- monoclinic Zn5S4Se (#8): DFT-PBEsol lowest optical-branch frequency at the BZ center (negative for an imaginary mode) 66.58 cm^-1
- MgCrB14 (Imma): DFT-r2SCAN calculated energy band gap 0.0 eV